Formula & Symmetry & System & Method & Remark & Formation energy [eV/atom] & experimental value \\
\hline
tetragonal PdAl2Se4 & I-42m, #121 & - & DFT (PBEsol) & - & -0.53 & - \\
Ba2SrWO6 & C2/m & - & r2SCAN meta-GGA & - & -3.00 & - \\
monoclinic Mg3Pd(OH)6Cl2 & C2/m, #12 & - & r2SCAN+rVV10 & - & -1.69 & - \\
tetragonal ordered Mg0.5Cd0.25Zn0.25S & I-42m, #121 & - & r2SCAN meta-GGA & - & -1.26 & - \\
cubic K3Bi & - & - & r2SCAN+rVV10 & - & -0.51 & K3Bi (P63/mmc): formation enthalpy -0.5869 eV/atom \\
monoclinic ordered Cs0.5Li0.5H2N & Pm, #6 & - & rMS-RPBEl & doubtful: it includes the strain energy of another functional's geometry & -0.22 & - \\
monoclinic TlCr5Se8 & C2/m, #12 & - & PBE+D3 & D3 may have made this false & -0.61 & - \\
tetragonal La3Ga & P4/mmm, #123 & - & DFT (PBEsol) & - & -0.27 & - \\
MnPSe3 & R-3 & - & r2SCAN+rVV10 & - & -0.51 & - \\
V2RhCo & P4/mmm & - & DFT (PBEsol) & - & -0.26 & - \\
RhIn0.5Al0.5 & Pm-3m, #221 & random-alloy phase & r2SCAN meta-GGA & - & -0.78 & - \\
tetragonal CoAl4Si & I4/mcm, #140 & - & r2SCAN meta-GGA & - & -0.18 & - \\